Task: estimate the HSE06 with spin–orbit coupling result for electrons in CsSrF3 (Pm-3m).
Answer: highest power factor over relaxation time (300 K) 2.8 ×10¹⁰ W/(m K² s), highest power factor over relaxation time (600 K) 7.9 ×10¹⁰ W/(m K² s) and highest power factor over relaxation time (900 K) 14 ×10¹⁰ W/(m K² s)